Calculated properties

1. Er(ClO4)3·H2O (space group P-1): r²SCAN mean Bader charge (Er) 2.39 e, mean Bader charge (H) 0.65 e, mean Bader charge (Cl) 3.46 e, mean Bader charge (O) -1.08 e
2. Sr2Ag2Sn3 (space group Cmcm): r²SCAN mean Bader charge (Sr) 1.38 e, mean Bader charge (Ag) -0.40 e, mean Bader charge (Sn) -0.65 e
3. CaAl₂B₂₈ (space group P1, no. 1): r²SCAN mean Bader charge (Ca) 1.45 e, mean Bader charge (Al) 2.41 e, mean Bader charge (B) -0.22 e
4. Mg₇Sn₅ (space group C2/m, no. 12): r²SCAN mean Bader charge (Mg) 1.49 e, mean Bader charge (Sn) -2.08 e
5. ordered K₀.₅Li₀.₅RuO₄ (space group C2/m, no. 12): r²SCAN mean Bader charge (K) 0.90 e, mean Bader charge (Li) 0.92 e, mean Bader charge (Ru) 2.28 e, mean Bader charge (O) -0.80 e
6. cobalt(III) phosphate (space group Pc, no. 7): r²SCAN+U mean Bader charge (Co) 1.80 e, mean Bader charge (P) 3.90 e, mean Bader charge (O) -1.42 e
7. YGaGe (space group Cc, no. 9): r²SCAN mean Bader charge (Y) 1.61 e, mean Bader charge (Ga) -0.48 e, mean Bader charge (Ge) -1.13 e
8. ThSnI6 (space group P-31c): r²SCAN+rVV10 mean Bader charge (Th) 2.23 e, mean Bader charge (Sn) 1.02 e, mean Bader charge (I) -0.54 e
9. Cu₂AgAu (space group Cm, no. 8): r²SCAN mean Bader charge (Cu) 0.20 e, mean Bader charge (Ag) 0.01 e, mean Bader charge (Au) -0.40 e
10. La₂Zn₁₅In₂ (space group R3̄m, no. 166): r²SCAN mean Bader charge (La) 1.37 e, mean Bader charge (Zn) -0.17 e, mean Bader charge (In) -0.10 e
11. L21 GdPd₂In: r²SCAN mean Bader charge (Gd) 1.58 e, mean Bader charge (Pd) -0.91 e, mean Bader charge (In) 0.23 e
12. LaIrGe (space group P2₁3, no. 198): r²SCAN mean Bader charge (La) 1.58 e, mean Bader charge (Ir) -1.48 e, mean Bader charge (Ge) -0.09 e
13. C₄H₁₆Ga₂MnN₄S₄ (space group C2/c, no. 15): r²SCAN+rVV10 mean Bader charge (N) -1.17 e, mean Bader charge (H) 0.22 e, mean Bader charge (Mn) 1.41 e, mean Bader charge (Ga) 1.30 e, mean Bader charge (C) 0.33 e, mean Bader charge (S) -1.03 e
14. La₂Rh₃AlSi₄ (space group P4̄m2, no. 115): r²SCAN mean Bader charge (La) 1.55 e, mean Bader charge (Rh) -1.28 e, mean Bader charge (Al) 1.68 e, mean Bader charge (Si) -0.24 e
15. MgSc₂V₂O₈ (space group C2, no. 5): r²SCAN+U mean Bader charge (Mg) 1.75 e, mean Bader charge (Sc) 2.11 e, mean Bader charge (V) 2.19 e, mean Bader charge (O) -1.29 e
16. CdSnGeAsP (space group P1, no. 1): r²SCAN mean Bader charge (Cd) 0.49 e, mean Bader charge (Sn) 0.59 e, mean Bader charge (Ge) 0.38 e, mean Bader charge (As) -0.70 e, mean Bader charge (P) -0.77 e
17. V3Ir2Ga3 (space group P-62m): r²SCAN mean Bader charge (V) 1.08 e, mean Bader charge (Ir) -1.39 e, mean Bader charge (Ga) -0.16 e
18. C₄H₁₂N₁₄O₂ (space group P2₁/c, no. 14): r²SCAN+rVV10 mean Bader charge (C) 1.44 e, mean Bader charge (H) 0.49 e, mean Bader charge (O) -0.65 e, mean Bader charge (N) -0.74 e
19. LiCrSnCl₆ (space group P3̄1c, no. 163): r²SCAN+U mean Bader charge (Li) 0.91 e, mean Bader charge (Cr) 1.67 e, mean Bader charge (Sn) 1.41 e, mean Bader charge (Cl) -0.67 e
20. VFeIr2 (space group P4/mmm): r²SCAN mean Bader charge (V) 1.29 e, mean Bader charge (Fe) 0.54 e, mean Bader charge (Ir) -0.91 e
21. Sr₂Ru₃O₁₀ (space group P1̄, no. 2): r²SCAN mean Bader charge (Sr) 1.69 e, mean Bader charge (Ru) 2.16 e, mean Bader charge (O) -0.99 e
22. Sc₂SiSe (space group P4/mmm, no. 123): r²SCAN mean Bader charge (Sc) 1.59 e, mean Bader charge (Si) -1.75 e, mean Bader charge (Se) -1.43 e
23. YIr3Cu2 (space group P6/mmm): r²SCAN mean Bader charge (Y) 1.91 e, mean Bader charge (Ir) -0.68 e, mean Bader charge (Cu) 0.07 e
24. Fr₂KLaCl₆ (space group Fm3̄m, no. 225): r²SCAN+rVV10 mean Bader charge (Fr) 0.91 e, mean Bader charge (K) 0.84 e, mean Bader charge (La) 2.10 e, mean Bader charge (Cl) -0.79 e